DFT results

yttrium aluminum chromium oxide Y3Al3Cr2O12 in Ia-3d, No. 230 / r²SCAN+U / m*_DOS (electrons): 7.3 m_e / effective conduction band density of states (300 K): 5e+20 per cm³ / CB1–CB2 separation within the CBM spin channel: 0.00 eV / energy offset to the CBM of the other spin channel: 0.40 eV / effective mass of holes: 3.7 m_e / mdh*: 4.0 m_e
francium sodium bismuth bromide Fr2NaBiBr6 in Fm-3m, No. 225 / r²SCAN+rVV10 / m*_DOS (electrons): 1.2 m_e / effective conduction band density of states (300 K): 3.4e+19 per cm³ / gap to the next-higher conduction band: 0.90 eV / effective mass of holes: 2.3 m_e / mdh*: 7.2 m_e / effective density of states for holes at T = 300 K: 4.8e+20 per cm³